Simulation summary

[DFT-r2SCAN] LaAgZnAs2 in P3m1: cell volume V (5 atoms) = 114.0 Å³
[HSE06+D3(BJ)] C14H14N4O6 in P-1: cell volume V = 341.9 Å³, number of atoms in the cell = 38